Computed values

AgNi2Co2Nb in No. 44
functional: PET-OMat-S (machine-learned potential)
volume of the unit cell: 153.5 Å³
number of formula units Z: 2

CsNO in No. 38
functional: r2SCAN
unit cell volume (6 atoms): 125.7 Å³

Fe11Mo6O32 in P-42m
functional: r²SCAN+U
unit cell volume (Z = 1): 564.5 Å³
volume per atom: 11.52 Å³

Au2ScInS4 in P2221
functional: HSE06
unit-cell volume (16 atoms): 396.2 Å³

CuNaO2 in No. 12
functional: r²SCAN+U
unit-cell volume: 90.72 Å³
number of atoms in the cell: 8

PbHgCu2Te4 in No. 121
functional: PBEsol
unit cell volume: 484.3 Å³
number of formula units Z: 2

LiKSe in No. 129
functional: vdW-DF
unit cell volume (Z = 2): 155.3 Å³

Al2ZnSiO6 in No. 162
functional: r2SCAN
unit cell volume: 99.80 Å³
number of atoms in the cell: 10

Pb2Te3 in No. 166
functional: rev-vdW-DF2
conventional cell volume (hexagonal axes): 506.9 Å³
number of formula units Z: 3

MnRbFr2O4 in No. 11
functional: r²SCAN+U
conventional cell volume: 372.5 Å³
number of atoms in the cell: 16

TiZrSr2O6 in No. 99
functional: SevenNet-0 (machine-learned potential)
unit-cell volume: 137.2 Å³
number of formula units Z: 1

Lu2O2CN2 in No. 164
functional: r2SCAN
cell volume V (Z = 1): 92.33 Å³
volume per atom: 13.19 Å³